Formula, Space group, Method, Result
In11Nb5, P4mm, PBEsol, conventional cell volume (16 atoms) 320.5 Å³; volume per atom 20.03 Å³
Au2Pd2Ca7, Imm2, r2SCAN, unit cell volume 610.3 Å³; number of atoms in the cell 22; volume per atom 27.74 Å³
CrSi (chromium monosilicide), P213, MACE-MPA-0 (machine-learned potential), volume of the conventional unit cell 100.3 Å³; number of atoms in the cell 8
PtNiMn2N, P4/mmm, r2SCAN, unit cell volume (Z = 1) 59.15 Å³
SnO2, Fd-3m, rigid-ion Morse (force field), cell volume (24 atoms) 695.5 Å³
infinite-layer NiLaO2, -, revTPSS, cell volume 51.92 Å³; number of atoms in the cell 4
Pd2Co, Cmcm, MACE-MPA-0 (machine-learned potential), volume of the unit cell 169.8 Å³; number of formula units Z 4
Pb2RbCsF6, Pmc21, r2SCAN+rVV10, unit-cell volume 405.2 Å³; number of formula units Z 2; volume per atom 20.26 Å³
HgCdBeSe3, P3m1, r2SCAN, volume of the unit cell (Z = 1) 150.5 Å³
AlH3, Immm, optB88-vdW, conventional cell volume (Z = 2) 73.75 Å³
As2TeS2, P21/c, r2SCAN+rVV10, unit-cell volume (Z = 4) 518.4 Å³; volume per atom 25.92 Å³
GaRu2W, P4/mmm, MACE-MPA-0 (machine-learned potential), unit cell volume (4 atoms) 57.62 Å³
CuPt-ordered In2SbAs, R3m, PBE, unit cell volume (hexagonal axes) 396.4 Å³; number of atoms in the cell 12; volume per atom 33.04 Å³
TaMoAs3, C2/m, PBEsol, unit cell volume (20 atoms) 355.0 Å³
L10 FePt, P4/mmm, PBE, cell volume V (2 atoms) 28.02 Å³
RuNiZnCa2, Cm, PET-OMat-S (machine-learned potential), unit cell volume (10 atoms) 200.6 Å³; volume per atom 20.06 Å³